First-principles data

IrGe(011) surface [Pnma, no. 62], terminated by Ge over Ir by DFT (r2SCAN) → Δz of surface Ge (positive away from the slab center) -0.24 Å
Mn3NiAl4 [P4/mmm] by DFT (r2SCAN) → bare intraband plasma frequency ħω_p 4.16 eV, lowest of the three principal unscreened plasma energies 3.76 eV, lowest-energy plasmon 17.78 eV, −ε_1/ε_2 at 633 nm 0.11, solar absorptance of an opaque sample 43 %, luminous transmittance of a 10 nm thick film 28 %
ordered Mg₀.₅Zn₀.₅Pt [Cmmm, no. 65] by DFT (r2SCAN) → Pt 5d orbital occupancy per atom 9.4, occupied Pt 5d band center relative to the Fermi level -3.35 eV, Zn 3d orbital occupancy per atom 10, occupied Zn 3d band center relative to the Fermi level -7.30 eV
Sc3NpS6 [P21/m] by DFT (r2SCAN) → enthalpy of formation -2.18 eV per atom
Mn₂RhAu₆ [C2/m, no. 12] by DFT (r2SCAN) → 44 component of the elastic stiffness tensor in Voigt notation 61.7 GPa, 55 component of the elastic stiffness tensor in Voigt notation 36.9 GPa, 66 component of the elastic stiffness tensor in Voigt notation 64.4 GPa, 15 component of the elastic stiffness tensor in Voigt notation -4.6 GPa, 25 component of the elastic stiffness tensor in Voigt notation 6.0 GPa, 35 component of the elastic stiffness tensor in Voigt notation -2.2 GPa
U₃Ni₅Al₁₉ [Cmcm, no. 63] by DFT (r2SCAN) → U 6d orbital occupancy per atom 3.2, occupied U 6d band center relative to the Fermi level -2.74 eV, U 5f orbital occupancy per atom 2.9, occupied U 5f band center relative to the Fermi level -0.49 eV, Ni 3d orbital occupancy per atom 8.9, occupied Ni 3d band center relative to the Fermi level -2.69 eV
MgCo₂P₂ [I4/mmm, no. 139] by DFT (r2SCAN) → d ln μ/d ln V of the magnetic moment μ 2.40, bulk modulus B 153 GPa
La₂ZnVO₆ [P2₁/c, no. 14] by r2SCAN+U → upper limit of the phonon spectrum 703 cm⁻¹, mean vibrational frequency 303 cm⁻¹, equivalent Debye temperature for the first phonon frequency moment 582 K, largest gap in the phonon spectrum 19 cm⁻¹, zero-point energy 56.4 meV/atom, specific isochoric heat capacity c_v at T = 298 K 0.416 J g⁻¹ K⁻¹